First-principles data

Ca8BiSb5 in I-4 was studied in r²SCAN+rVV10, where its unit cell volume equals 845.3 Å³ and its number of formula units Z equals 2.
B3P2Sb in Imm2 was studied in AM05, where its unit cell volume (Z = 2) equals 163.4 Å³.
CaCdAsCl in P-6m2 was studied in PBE, where its unit cell volume (4 atoms) equals 119.2 Å³.
Within r2SCAN, CaSiTeO6 in P312 is found to have a unit cell volume of 106.5 Å³ and a number of formula units Z of 1.
Within r2SCAN, La3HfPt4PbBi3 in P-43m is found to have a unit cell volume (Z = 1) of 318.4 Å³.
Y4C7 in P2_1/c was studied in r²SCAN+rVV10, where its unit cell volume (22 atoms) equals 316.1 Å³.
RuVO2F6 in C2 was studied in r²SCAN+rVV10, where its unit cell volume (Z = 2) equals 230.2 Å³.
Within r2SCAN, NaCl-type vanadium monohydride is found to have a unit cell volume of 60.32 Å³, a number of atoms in the cell of 8 and a volume per atom of 7.539 Å³.
chromium phosphate in P-1 was studied in r²SCAN+U, where its unit cell volume (Z = 4) equals 294.5 Å³.
Within r2SCAN, Tb2Cu3Ga5 in P-4m2 is found to have a unit cell volume of 172.4 Å³ and a number of atoms in the cell of 10.
Within PBEsol, V5Mn4Cu in P4/mmm is found to have a unit cell volume (Z = 1) of 116.3 Å³.
Within MACE-MPA-0 (machine-learned potential), cupric oxide in P6_3mc (remark: doubtful: it relaxed to a cell whose proportions differ from the given one's by over 8%) is found to have a unit cell volume (Z = 2) of 46.17 Å³.